PbTe2 (Pa-3) by r2SCAN+rVV10 → volume of the conventional unit cell (Z = 4) 453.6 Å³, volume per atom 37.80 Å³
tetragonal Sc5InN6 (P4/mmm, tetragonal) by PBEsol → cell volume 137.3 Å³, number of atoms in the cell 12
cubic Ti2MnFe (Fm-3m, cubic) by PBEsol → conventional cell volume 200.1 Å³, number of atoms in the cell 16, volume per atom 12.51 Å³
BiSb3As4Te4 (Cm) by vdW-DF2 → volume of the unit cell 869.2 Å³, number of atoms in the cell 24
monoclinic Mg2CdHgSe4 (Cm, monoclinic) by HSE06 → cell volume 443.3 Å³, number of formula units Z 2
orthorhombic LaTiO2N (lanthanum titanium oxynitride) (I212121, orthorhombic) by r2SCAN → volume of the unit cell (Z = 4) 245.8 Å³
tetragonal WMo2Ni2 (I4mm, tetragonal) by PBEsol → unit-cell volume (Z = 2) 133.9 Å³, volume per atom 13.39 Å³
monoclinic C8H16Au2N8Zn (C2/m, monoclinic) by r2SCAN+rVV10 → volume of the unit cell (Z = 2) 714.7 Å³
ThZr2O6 (C2/m) by PBEsol → cell volume V (18 atoms) 260.0 Å³
trigonal MnFe3Se4F4 (P3m1, trigonal) by rev-vdW-DF2 → volume of the conventional unit cell 193.5 Å³, number of atoms in the cell 12
tetragonal BaCaMnO4 (I4mm, tetragonal) by HSE06 → unit-cell volume (Z = 2) 184.7 Å³
trirutile magnesium bismuthate by r2SCAN+rVV10 → unit cell volume 226.8 Å³, number of formula units Z 2, volume per atom 12.60 Å³
cubic CsClO3 (cesium chlorate) (P213, cubic) by PBE → unit cell volume (20 atoms) 499.6 Å³, volume per atom 24.98 Å³
triclinic Cu8V7MoO32 (P1, triclinic) by r2SCAN+U+rVV10 → cell volume (Z = 1) 516.5 Å³
cubic Sr2ZrMnO6 (Fm-3m, cubic) by LDA+U (remark: not the ground state) → unit cell volume (Z = 4) 480.6 Å³
PbCu4Au3O12 (Im-3) by HSE06 → volume of the conventional unit cell 416.4 Å³, number of formula units Z 2
monoclinic RhSiP3 (P21, monoclinic) by r2SCAN → unit cell volume (Z = 2) 159.6 Å³
orthorhombic FeRhCu4 (Amm2, orthorhombic) by r2SCAN → volume of the conventional unit cell 145.4 Å³, number of atoms in the cell 12
monoclinic Cs2PbGeO4 (C2, monoclinic) by PBEsol → cell volume 383.5 Å³, number of atoms in the cell 16, volume per atom 23.97 Å³
trigonal HgPbS (P3m1, trigonal) by MS0 → unit-cell volume 86.25 Å³, number of formula units Z 1, volume per atom 28.75 Å³
tetragonal Pb3CGe2 (P-4m2, tetragonal) by PBEsol → volume of the unit cell (12 atoms) 321.9 Å³
rock-salt InN (Fm-3m) by revPBE → volume of the conventional unit cell (8 atoms) 105.3 Å³
ScTiAs (P4/nmm) by r2SCAN → unit cell volume 107.1 Å³, number of formula units Z 2
monoclinic MgTi5O10 (P21/m, monoclinic) by r2SCAN → volume of the unit cell 367.7 Å³, number of atoms in the cell 32